According to r²SCAN+rVV10, a neutral Zr vacancy defect (Vac_Zr) in rutile-type ZrO₂ (oxygen-rich, 24 atoms/cell) (remark: doubtful: it includes the strain energy of another functional's geometry) has a formation energy of 6.60 eV.

According to optB86b-vdW, a neutral Ta vacancy defect (Vac_Ta) (site 2 of 2) in hafnium tantalum carbide Hf₂Ta₃C₅ [C2/m] (30-atom host supercell, chemical potentials taken from the elemental phases) (remark: doubtful: it includes the strain energy of another functional's geometry) has a formation energy of 5.48 eV.

According to DFT (r2SCAN), a neutral Ru vacancy defect (Vac_Ru) in RuAl₂ intermetallic [I4/mmm] (-0.5% biaxial (001) strain, 27-atom supercell, Ru-rich conditions) (remark: doubtful: it includes the strain energy of another functional's geometry) has a formation energy of 3.20 eV.

At the r²SCAN+D3(BJ) level, a neutral Al vacancy in Ag2AlGaTe4 [I-4] (32-atom cell, from the pure elements) (remark: doubtful: it includes the strain energy of another functional's geometry) shows a formation energy of 3.22 eV.

According to r²SCAN+D3(BJ), a neutral C vacancy defect (Vac_C) in HgSnCO [R3m] (64-atom host supercell, chemical potentials taken from the elemental phases) (remark: doubtful: it includes the strain energy of another functional's geometry) has a formation energy of 0.33 eV.

According to MACE-MPA-0+D3(BJ) (machine-learned potential), a neutral Al vacancy defect (Vac_Al) in magnesium indium aluminum oxide MgInAlO₄ [R3m] (28-atom host supercell, chemical potentials taken from the elemental phases) has a formation energy of 11.32 eV.

At the DFT (PBE) level, a neutral Se-on-Te antisite (Se_Te) in ordered PbSe₀.₇₅Te₀.₂₅ [R3̄m] (32-atom host supercell, chemical potentials taken from the elemental phases) shows a formation energy of -0.28 eV.

At the DFT (PBE) level, a neutral Mo-on-W antisite in WMoSi4 [C2/m] (36-atom cell, from the pure elements) (remark: doubtful: it includes the strain energy of another functional's geometry) shows a formation energy of -0.57 eV.

According to SevenNet-0 (machine-learned potential), a neutral Ti vacancy in ZrTiC2 [R-3m] (28-atom cell, from the pure elements) has a formation energy of 7.73 eV.

At the SCAN level, a neutral In-on-As antisite (In_As) (site 2 of 2) in In₅NP₂As₂ [Cm] (30-atom host supercell, chemical potentials taken from the elemental phases) (remark: doubtful: it includes the strain energy of another functional's geometry) shows a formation energy of 1.83 eV.

According to DFT (PBE), a neutral Si vacancy (site 3 of 4) in Si7C [P-4m2] (32-atom cell, C-rich) (remark: doubtful: it includes the strain energy of another functional's geometry) has a formation energy of 2.57 eV.

According to DFT (r2SCAN), a neutral Ni vacancy defect (Vac_Ni) in scandium nickel silicide ScNi₂Si₂ [I4/mmm] (Ni-rich growth conditions) has a formation energy of 1.47 eV.